Computed values

With r²SCAN, we obtain for ZrTaSiGe3 (space group Pmm2, #25) (1/1 superlattice) a calculated density of 8.574 g/cm³, a mean NN distance of 2.757 Å, an a-axis length of 4.759 Å, a b of 4.761 Å, a cell length c of 8.858 Å and a mean interatomic distance between tantalum and its 10 nearest neighbouring atoms of 2.749 Å.
Calculations on Cs3NaZn2F9 (space group P-3m1, #164) with HSE06 yield a calculated band-gap energy of 0.0 eV.
With r²SCAN, we obtain for the (21-30) surface of D019 Fe3Sn (space group P63/mmc) a γ_surf of 1.4 J/m^2.
Calculations on a missing Al atom (VAl) in ordered Ga0.25Al1.75O3 (space group R-3, #148) (18f site at (0.0, 0.5, 0.15)) with r2SCAN with HSE06 band edges yield a N_unpaired (q = -2) of 1 and a N_unpaired (q = -3) of 0.00.
With r²SCAN, we obtain for Mg2ZnSeS2 (space group Cmc2_1, #36) a largest longitudinal component of the piezoelectric stress tensor in any direction of 0.37 C m⁻², a highest longitudinal piezoelectric charge constant d of 6.1 pC/N, a max. shear d coefficient of 9.1 pC/N, an unsigned hydrostatic piezo coefficient d_h of 0.0 pC/N, a longitudinal g_max of 86.4 mV m/N and a largest squared electromechanical coupling coefficient for thickness vibration of 1.9 %.
Calculations on La4Rh3 (space group I-43d, #220) with r²SCAN yield a shear modulus of 17.3 GPa, a Young's modulus of 47.5 GPa, a Poisson's ratio ν of 0.37, a calculated density of 7.90 g/cm³, a bulk modulus of 60.8 GPa and a universal elastic anisotropy index of 0.41.
With r²SCAN, we obtain for Co53Fe27Hf14Si6 glass (remark: a learned potential made the glass) a mass density (ρ) of 9.59 g/cm³.
Calculations on PdInSb (space group P42/mmc) with HSE06 yield a calculated band-gap energy of 0.0 eV.